formula, symmetry, case, theory, remark, result, experimental value
Ag1 In1 Sn1, "Ima2, orthorhombic", -, r²SCAN, -, volume 23.0 Å^3/atom, -
amorphous Sc2O3, -, "holes trapped by the film itself, mean over sites", HSE06, this method failed its lab check; a learned potential made the glass, (+/2+) thermodynamic transition level above the valence band edge 1.78 eV; (+/2+) thermodynamic transition level below the conduction band edge 3.71 eV; (0/+) thermodynamic transition level above the valence band edge 0.90 eV; (0/+) thermodynamic transition level below the conduction band edge 4.59 eV; (0/2+) thermodynamic transition level above the valence band edge 1.34 eV; (0/2+) thermodynamic transition level below the conduction band edge 4.15 eV, -
Ni1 Rh1 Sn2, "P-3m1, trigonal", -, r²SCAN, -, elastic constant C11 172 GPa; elastic constant C12 121 GPa; elastic constant C13 97.7 GPa; elastic constant C33 231 GPa; elastic constant C44 86.9 GPa; elastic constant C14 2.0 GPa, -
Au1 Ba1 Si3 Sr1, "Fmmm, orthorhombic", -, r²SCAN, -, ΔEf -0.67 eV/atom, -
Ir1 K3 O3, "P6_3/mmc, hexagonal", -, r²SCAN shifted to the HSE06 gap, -, calculated absorption onset energy minus bandgap 0.04 eV; photon energy hν at the 10 per micron onset of direct absorption 4.70 eV; direct contribution to the absorption coefficient at 589 nm 0.00 per μm; ideal PCE at 0.5 μm absorber thickness (direct transitions only) 7.2 %, -
Ca3Ni2V3O12, I-42d, -, r²SCAN+U, -, μ_Ni 1.67 Bohr magnetons, -
C6H12N2O8, "P2_1/c, monoclinic", -, r²SCAN+rVV10, -, energy above the convex hull 108 meV/atom; cohesive energy per atom 4.58 eV/atom; D_calc 1.59 g/cm^3, -
Eu2PdSi3, P6/mmm, -, r²SCAN, -, "r.m.s. amplitude of thermal vibration of Eu along the c-axis at T = 298 K 0.082 Å; root mean square atomic displacement (Eu, ⊥ c, 298 K) 0.086 Å; r.m.s. amplitude of thermal vibration of Pd along the c-axis at T = 298 K 0.099 Å; root mean square atomic displacement (Pd, ⊥ c, 298 K) 0.073 Å; r.m.s. amplitude of thermal vibration of Si along the c-axis at T = 298 K 0.105 Å; root mean square atomic displacement (Si, ⊥ c, 298 K) 0.072 Å", -
H1 N2 P1, "P2_12_12_1, orthorhombic", holes, HSE06 + SOC, -, thermoelectric power at 300 K and a carrier density of 1e+18 cm⁻³ 538 uV/K; thermoelectric power at 300 K and a carrier density of 1e+19 cm⁻³ 341 uV/K; thermoelectric power at 300 K and a carrier density of 1e+20 cm⁻³ 158 uV/K; thermoelectric power at 300 K and a carrier density of 1e+21 cm⁻³ 45 uV/K, -
Bi2 O6 Sr1, "P-31m, trigonal", "La on the Sr site, reservoirs: phases into which the host would decompose", r²SCAN with HSE06 band edges, further charges may be stable, midgap formation energy -0.87 eV, -
WMoSe4, P-6m2, -, HSE06 + SOC, -, ni at 600 K 3.6e+14 cm^-3; ni at 900 K 5.2e+16 cm^-3, -
TiW2O8, P-3m1, -, r²SCAN+D3(BJ), -, lowest zone-center optical phonon frequency (negative if imaginary) 14.82 cm^-1, -
Bi3 O6 Sc1, "P2_1/c, monoclinic", -, r²SCAN shifted to the HSE06 gap, -, refractive index along c* at a wavelength of 589 nm 2.53; RI at 589 nm (along b) 2.54; refractive index along the a axis at 589 nm 2.57, -
O6 Sn2 Ti1, "P4_2/mnm, tetragonal", -, "HSE06, on the structure from r²SCAN", -, high-frequency dielectric constant (HSE06) 4.50, -
karrooite (MgTi2O5), -, "O vacancy, 8f (0, 0.05, 0.11), growth conditions giving the lowest defect formation energy", r²SCAN with HSE06 band edges, further charges may be stable, midgap formation energy -1.15 eV, -
As1 F1 O1, "Cc, monoclinic", P = 8 GPa, r²SCAN+D3(BJ), -, directionally averaged hole effective mass (harmonic mean) 1.475 m_0, -
Al1 Au4 La2 Zn3, "P-4m2, tetragonal", -, r²SCAN, -, Drude plasma energy ħΩ_p 4.15 eV; square root of the mean-square Fermi velocity 4.58 ×10⁵ m/s; ρ0λ product 14.0 ×10⁻¹⁶ Ω m²; lowest plasma frequency ωp 3.20 eV; max. plasma freq. 4.56 eV; ρλ product along the best axis 11.3 ×10⁻¹⁶ Ω m², -
Ag2 Ba1 Ga1 Sn1 (100), "P4/nmm, tetragonal", slab thickness = 4.7 Å, vdW-DF3-opt2, doubtful: it includes the strain energy of another functional's geometry, surface energy per unit area 0.75 J m-2, -
Ca2Ni4SiP3, P4mm, -, r²SCAN, -, absorption cross section per unit volume of a small sphere in water from 400 to 700 nm 18 μm²/μm³; absorption cross section per unit volume of a small sphere in water from 700 to 1350 nm 10 μm²/μm³, -
tetragonal FePt(101)/orthorhombic Te2SO7(110), -, -, r²SCAN+rVV10 with HSE06 band edges, this method failed a lab check: a barrier's change between two metals on one substrate, Schottky barrier Φn 2.27 eV; Schottky barrier Φp 2.56 eV, -
SrYCuTe3, Cmcm, -, r²SCAN+rVV10, -, zz component of the Cu electric-field-gradient tensor in its principal axis system 0.70 ×10²¹ V/m²; asymmetry parameter η of the Cu EFG tensor 0.68; absolute value of the nuclear quadrupole coupling constant of copper 3.73 MHz; highest pure quadrupole resonance frequency of copper 2.00 MHz, -
Co3 Ni1 P2, "Pmc2_1, orthorhombic", -, r²SCAN, -, average QTAIM atomic volume of Co 9.6 Å³; average QTAIM atomic volume of Ni 9.9 Å³; average QTAIM atomic volume of P 12.4 Å³, -
CuC5N2H5I, P-1, "(121) surface, ending in H over I", r²SCAN+rVV10, -, offset of occupied surface levels above the VB edge 0.11 eV; directionally averaged tensile surface stress 0.0 N/m, -
Al1 N3 Ti2 V2, "P6_3/mmc, hexagonal", "S on the N site (next to 6 Ti), 16.7% S doping", HSE06, -, D(E) averaged from about 0.4 eV below to about 0.4 eV above EF 0.405 states/eV per atom, -
Ga5 Mn2, "P4/mbm, tetragonal", absolute temperature 600 K, r²SCAN, -, median mean free path (MFP) of heat-conducting phonons 3.8 nm; median group velocity of heat-carrying phonons 2.0 km/s; median relaxation time of heat-carrying phonons 1.8 ps, -
O15 Sr5 Ta4, "P-3m1, trigonal", -, r²SCAN, -, modulus of rigidity 63 GPa; Young's modulus E 164 GPa, -
Sn1 V3, "Cmcm, orthorhombic", -, r²SCAN, -, elastic constant C44 40.6 GPa; elastic constant C55 79.1 GPa; elastic constant C66 83.2 GPa, -
Mo1 N4 Si1, "R3m, rhombohedral", -, "HSE06 with spin-orbit coupling where it matters, averaged at 300 K, over all directions", -, direction-averaged hole mass from HSE06 0.68 m_0, -
cubic CdTe(110) deposited on orthorhombic PtO2(110), -, -, r²SCAN+rVV10, -, work of separation W_sep 1.54 J m-2; d_min (film–substrate) 2.18 Å; interface dipole Δ -2.14 eV, -
O7 Si2 Sr1 Ti1, "Cmcm, orthorhombic", electrons as charge carriers, HSE06 + SOC, -, thermoelectric power at 600 K and a carrier density of 1e+18 cm⁻³ -785 uV/K; thermoelectric power at 600 K and a carrier density of 1e+19 cm⁻³ -587 uV/K; thermoelectric power at 600 K and a carrier density of 1e+20 cm⁻³ -388 uV/K; thermoelectric power at 600 K and a carrier density of 1e+21 cm⁻³ -190 uV/K, -
RbLi2BiBr3Cl3, P1, +1% biaxial strain in the (100) plane, HISS, -, calculated energy gap 4.81 eV, -
ordered Mg0.5Zn0.5O, "P3m1, trigonal", -, r²SCAN + SOC, -, r2SCAN-calculated gap including spin-orbit effects 2.29 eV, "Mg0.5Zn0.5O (alloy): band gap 4.5 eV (film, metastable solid solution)"